DFT results

ScHf3Ti5 in P-62m / DFT (r2SCAN) / magnetic moment per formula unit 0.35 μB
CsRbSc4Hf4N10 in P2/m / DFT (r2SCAN) / magnetic moment per formula unit 0.00 μB
Na2Cu2ZrS4 (sodium copper zirconium sulfide) in C2/m / r2SCAN+rVV10 / magnetic moment per formula unit 0.00 μB
Be12BC5 in P4/mmm / DFT (r2SCAN) / magnetic moment per formula unit 0.00 μB
La-V-Al compound LaV2Al20 in Fd-3m / B3LYP / magnetic moment per formula unit 0.43 μB
Li2CoTiO4 (lithium cobalt titanium oxide) in P2/c / r2SCAN+U / magnetic moment per formula unit 0.00 μB
Rh-Al compound RhAl2 in Fd-3m / DFT (r2SCAN) / magnetic moment per formula unit 0.00 μB
Rb2HgPdF6 (rubidium mercury palladium fluoride) in I4/m / DFT (r2SCAN) / magnetic moment per formula unit 0.00 μB
CaVZnF6 (calcium vanadium zinc fluoride) in P312 / r2SCAN+D3(BJ) (remark: another spin order may be lower) / magnetic moment per formula unit 3.00 μB
MnCoB2 in Pmc21 / DFT (r2SCAN) / magnetic moment per formula unit 2.30 μB
TiMnB in P-62m / DFT (r2SCAN) / magnetic moment per formula unit 1.63 μB
Co-Ir-Zn compound CoIr2Zn in P4mm / DFT (r2SCAN) (remark: another spin order may be lower) / magnetic moment per formula unit 1.78 μB
Pd11Sb2As2 in Fd-3m / DFT (r2SCAN) / magnetic moment per formula unit 0.00 μB
BaCu3Mn4O12 (barium copper manganese oxide) in Im-3 / PBE+U (remark: other calculations of this phase find no net moment) / magnetic moment per formula unit 15.0 μB
Cs2AgYCl6 (cesium silver yttrium chloride) in Fm-3m / r2SCAN+rVV10 / magnetic moment per formula unit 0.00 μB
NaCN2H in Pbcm / DFT (r2SCAN) / magnetic moment per formula unit 0.00 μB